| Compound | Space group | Method | Unit cell volume [Å³] | Number of formula units Z |
|---|---|---|---|---|
| SnPtYK | No. 216 | DFT-r2SCAN | 354.4 | 4 |